{"compound": "InAu5Te", "space_group": "P4/mmm", "method": "DFT (r2SCAN)", "field gradient Vzz (Te) [×10²¹ V/m²]": 41.3, "field gradient's asymmetry (Te)": 0.00}
{"compound": "CsGdMnS3", "space_group": "Cmcm", "method": "r2SCAN+rVV10 shifted to the HSE06 gap", "onset of direct absorption at 1 per μm [eV]": 3.30, "theoretical onset above band gap [eV]": 0.22, "onset of direct absorption at 10 per μm [eV]": 3.76, "direct absorption at 589 nm [per μm]": 0.00, "efficiency of an ideal solar cell 0.5 μm thick by direct absorption [%]": 2.2}
{"compound": "α-AlAsO4(0001) on top of trigonal Er2O2Se(0001)", "method": "r2SCAN+rVV10 with HSE06 band edges", "remark": "4f levels left out", "valence offset (film less substrate) [eV]": -4.36, "conduction offset (film less substrate) [eV]": -1.10}
{"compound": "Ru5Ir3", "space_group": "Cmmm", "method": "DFT (r2SCAN)", "interband ε2 (3 eV)": 23, "interband ε2 (5 eV)": 5.1}